Within optB88-vdW, C6H6Cl6FeO9Ru2 (P-1) (at 1.5 GPa) is found to have a largest spin moment on one atom of 3.516 μB.
Mg2Mn2SeTe3 (P-4m2) (on the lattice of Mg2Zn2SeTe3) was studied in HLE16, where its largest spin moment on one atom equals 4.571 μB.